Task: estimate the DFT-r2SCAN result for Ti₂Ni₂Au (P4/mbm).
Answer: energy above hull 0.0 meV/atom, cohesive energy 4.89 eV/atom, states at Fermi level 0.52 per eV per atom, unenhanced Sommerfeld coefficient 6.10 mJ/(mol K²), density 9.78 g/cm³ and formation energy with spin-orbit coupling -0.490 eV/atom

Task: estimate the DFT-r2SCAN result for V₄CNS₂ (P3̄m1).
Answer: energy above hull 158 meV/atom, cohesive energy 5.62 eV/atom, states at Fermi level 0.94 per eV per atom, unenhanced Sommerfeld coefficient 17.68 mJ/(mol K²) and density 5.30 g/cm³

Task: estimate the DFT-r2SCAN result for Y5In (Cm).
Answer: energy above hull 64 meV/atom, cohesive energy 4.02 eV/atom, states at Fermi level 0.64 per eV per atom, unenhanced Sommerfeld coefficient 9.00 mJ/(mol K²) and density 4.99 g/cm³

Task: estimate the r²SCAN+U result for FeP3O11 (C2/c).
Answer: isochoric heat capacity (50 K) 34 J/(mol K), isochoric heat capacity (100 K) 88 J/(mol K), isochoric heat capacity (200 K) 176 J/(mol K), isochoric heat capacity (298 K) 234 J/(mol K), isochoric heat capacity (600 K) 318 J/(mol K) and isochoric heat capacity (1000 K) 351 J/(mol K)

Task: estimate the DFT-r2SCAN result for CdSiN2 (Pna21).
Answer: vibrational entropy (50 K) 4.8 J/(mol K), vibrational entropy (100 K) 17.6 J/(mol K), vibrational entropy (200 K) 43.2 J/(mol K), vibrational entropy (298 K) 66.0 J/(mol K), vibrational entropy (600 K) 120.8 J/(mol K) and vibrational entropy (1000 K) 167.6 J/(mol K)

Task: estimate the r²SCAN+U result for Sr₄MgFe₃O₁₂ (Im3̄m).
Answer: energy above hull 25 meV/atom, states at Fermi level 0.27 per eV per atom, unenhanced Sommerfeld coefficient 12.6 mJ/(mol K²) and density 5.32 g/cm³

Experiment gives WGe2 (I4/mmm) a density of 12.1 g/cm³ (MoSi2 type, X-ray density, Ge-rich limit of homogeneity range, X-ray powder diffraction).
Q: What does DFT-r2SCAN give for WGe₂ (tungsten digermanide) (I4/mmm)?
A: The energy above hull is 127 meV/atom, the cohesive energy is 5.12 eV/atom, the states at Fermi level is 0.19 per eV per atom, the unenhanced Sommerfeld coefficient is 1.38 mJ/(mol K²), the density is 12.1 g/cm³ and the formation energy with spin-orbit coupling is 0.148 eV/atom.

Task: estimate the DFT-r2SCAN result for ZnIr₂S₄ (Fd3̄m).
Answer: vibrational entropy (50 K) 11.9 J/(mol K), vibrational entropy (100 K) 46.2 J/(mol K), vibrational entropy (200 K) 117.6 J/(mol K), vibrational entropy (298 K) 175.0 J/(mol K), vibrational entropy (600 K) 287.7 J/(mol K) and vibrational entropy (1000 K) 375.2 J/(mol K)

Q: What does PET-OMAD-S (machine-learned potential) give for Y₂ZrN₃ (I4/mmm)?
A: The lowest optical phonon at the zone centre (negative if imaginary) is 167.6 cm⁻¹, the mean linear thermal expansion coefficient at 300 K is 7.015 10⁻⁶/K, the mean Grüneisen parameter at 300 K is 1.668, the heat capacity at constant pressure at 300 K is 122.04 J/(mol K) and the entropy at 298.15 K is 118.62 J/(mol K).

Q: What does DFT-r2SCAN give for CaMgNi10 (Pmmm)?
A: The energy above hull is 58 meV/atom, the cohesive energy is 4.22 eV/atom, the states at Fermi level is 0.89 per eV per atom, the unenhanced Sommerfeld coefficient is 25.2 mJ/(mol K²) and the density is 6.98 g/cm³.

Task: estimate the DFT-r2SCAN result for GaAl₃PSb₃ (Pm).
Answer: lowest optical phonon at the zone centre (negative if imaginary) 62.83 cm⁻¹, mean linear thermal expansion coefficient at 300 K 5.195 10⁻⁶/K, mean Grüneisen parameter at 300 K 0.689, heat capacity at constant pressure at 300 K 180.88 J/(mol K) and entropy at 298.15 K 243.28 J/(mol K)

Q: What does DFT-r2SCAN give for Pd6SnSb2 (P-62m)?
A: The energy above hull is 17 meV/atom, the cohesive energy is 4.12 eV/atom, the states at Fermi level is 0.32 per eV per atom, the unenhanced Sommerfeld coefficient is 6.75 mJ/(mol K²), the density is 10.74 g/cm³ and the formation energy with spin-orbit coupling is -0.449 eV/atom.

Task: estimate the DFT-r2SCAN result for BaAl₂O₄ (barium aluminate) (Ama2).
Answer: isochoric heat capacity (50 K) 27.3 J/(mol K), isochoric heat capacity (100 K) 56.0 J/(mol K), isochoric heat capacity (200 K) 97.3 J/(mol K), isochoric heat capacity (298 K) 123.2 J/(mol K), isochoric heat capacity (600 K) 156.8 J/(mol K) and isochoric heat capacity (1000 K) 167.3 J/(mol K)

Q: What does PBEsol+DMFT give for Pt2Ni3Si2 (C2/m)?
A: The electronic heat capacity coefficient γ is 8.652 mJ/(mol K²).

Task: estimate the r²SCAN, harmonic result for MgGaAlO₄ (P4₁22).
Answer: ratio of the lowest phonon gap's upper edge to its lower (1 if there is no gap) by r2SCAN 1, zero-point energy by r2SCAN 82.4 meV per atom and vibrational entropy at 298 K by r2SCAN 91.0 J/(mol K)

Task: estimate the PBEsol+DMFT result for IrNi₅ (P6̄2m) (+0.75% biaxial strain in the (0001) plane).
Answer: electronic heat capacity coefficient γ 53.202 mJ/(mol K²)

Q: What does r²SCAN+rVV10 give for C8H24O12Si8 (R-3)?
A: The isochoric heat capacity (50 K) is 125 J/(mol K), the isochoric heat capacity (100 K) is 260 J/(mol K), the isochoric heat capacity (200 K) is 447 J/(mol K), the isochoric heat capacity (298 K) is 588 J/(mol K), the isochoric heat capacity (600 K) is 868 J/(mol K) and the isochoric heat capacity (1000 K) is 1040 J/(mol K).

Q: What does DFT-r2SCAN give for Ba₂Sc₂(B₂O₅)(BO₃)₂ (C2/c)?
A: The isochoric heat capacity (50 K) is 59 J/(mol K), the isochoric heat capacity (100 K) is 139 J/(mol K), the isochoric heat capacity (200 K) is 245 J/(mol K), the isochoric heat capacity (298 K) is 308 J/(mol K), the isochoric heat capacity (600 K) is 403 J/(mol K) and the isochoric heat capacity (1000 K) is 445 J/(mol K).

Q: What does DFT-r2SCAN give for BaAlGe (P6̄m2)?
A: The static bulk modulus is 47 GPa, the bulk modulus at 0 K is 46 GPa, the bulk modulus at 300 K is 44 GPa, the heat capacity at constant pressure at 300 K is 74.1 J/(mol K), the specific heat at 300 K is 0.313 J/(g K) and the electrons part of heat capacity is 0.9 J/(mol K).

Task: estimate the DFT-r2SCAN result for Sr₃W₂O₉ (C2/c).
Answer: isochoric heat capacity (50 K) 62 J/(mol K), isochoric heat capacity (100 K) 139 J/(mol K), isochoric heat capacity (200 K) 227 J/(mol K), isochoric heat capacity (298 K) 273 J/(mol K), isochoric heat capacity (600 K) 323 J/(mol K) and isochoric heat capacity (1000 K) 339 J/(mol K)

Q: What does r²SCAN, harmonic, at constant volume give for CaPd₄Al (P4/mmm)?
A: The harmonic heat capacity at 298 K by r2SCAN is 141.0 J/(mol K).

Q: What does DFT-r2SCAN give for Zr₂Rh (I4/mmm)?
A: The energy above hull is 0.0 meV/atom, the cohesive energy is 6.20 eV/atom, the states at Fermi level is 0.73 per eV per atom, the unenhanced Sommerfeld coefficient is 5.16 mJ/(mol K²) and the density is 8.20 g/cm³.

Q: What does DFT-PBEsol give for Mg₃HgTe₄ (P4̄3m)?
A: The lowest optical phonon at the zone centre (negative if imaginary) is 30.73 cm⁻¹, the mean linear thermal expansion coefficient at 300 K is 3.701 10⁻⁶/K, the mean Grüneisen parameter at 300 K is 0.357, the heat capacity at constant pressure at 300 K is 190.08 J/(mol K) and the entropy at 298.15 K is 340.08 J/(mol K).

Task: estimate the DFT-r2SCAN result for Ca₂IrGa₂ (C2/c).
Answer: energy above hull 53 meV/atom, cohesive energy 4.01 eV/atom, states at Fermi level 0.62 per eV per atom, unenhanced Sommerfeld coefficient 7.25 mJ/(mol K²), density 6.32 g/cm³ and formation energy with spin-orbit coupling -0.608 eV/atom

Q: What does r²SCAN+rVV10 give for amorphous ZrHfOx (Zr:Hf = 79:21) (remark: a learned potential made the glass)?
A: The vibrational entropy at 300 K is 2.30 k_B per atom and the zero-point energy is 68.0 meV/atom.

Q: What does DFT-r2SCAN give for Cu₃GeO₂(PO₄)₂ (P2₁/m)?
A: The isochoric heat capacity (50 K) is 46 J/(mol K), the isochoric heat capacity (100 K) is 117 J/(mol K), the isochoric heat capacity (200 K) is 214 J/(mol K), the isochoric heat capacity (298 K) is 272 J/(mol K), the isochoric heat capacity (600 K) is 350 J/(mol K) and the isochoric heat capacity (1000 K) is 379 J/(mol K).

Task: estimate the DFT-r2SCAN result for La₂Cu₂Zn₁₅ (R3̄m).
Answer: energy above hull 34 meV/atom, cohesive energy 2.26 eV/atom, states at Fermi level 0.38 per eV per atom, unenhanced Sommerfeld coefficient 16.9 mJ/(mol K²) and density 7.55 g/cm³

Task: estimate the DFT-r2SCAN result for Y6Rh5Pd (Cmmm).
Answer: energy above hull 7 meV/atom, cohesive energy 5.54 eV/atom, states at Fermi level 0.49 per eV per atom, unenhanced Sommerfeld coefficient 13.9 mJ/(mol K²) and density 7.92 g/cm³

Q: What does r²SCAN+U give for AgNiF₃ (R3̄c)?
A: The isochoric heat capacity (50 K) is 32.0 J/(mol K), the isochoric heat capacity (100 K) is 64.5 J/(mol K), the isochoric heat capacity (200 K) is 98.0 J/(mol K), the isochoric heat capacity (298 K) is 110.5 J/(mol K), the isochoric heat capacity (600 K) is 121.0 J/(mol K) and the isochoric heat capacity (1000 K) is 123.5 J/(mol K).

Task: estimate the PBEsol+DMFT result for V3Cr2Al2 (R-3m).
Answer: electronic heat capacity coefficient γ 38.164 mJ/(mol K²)

Task: estimate the PBEsol+DMFT result for Ti₃V₂N₄ (C2/m).
Answer: electronic heat capacity coefficient γ 5.850 mJ/(mol K²)

Task: estimate the DFT-r2SCAN result for YNi₄ZnAl₂ (R3̄m).
Answer: energy above hull 90 meV/atom, cohesive energy 4.38 eV/atom, states at Fermi level 0.53 per eV per atom, unenhanced Sommerfeld coefficient 10.00 mJ/(mol K²) and density 6.47 g/cm³